Computed values

We ran r²SCAN+rVV10, harmonic, at constant volume on CsAgSe [Cmcm] (element: Ag) and found that its harmonic heat capacity at 298 K by r2SCAN is 73.2 J/(mol K).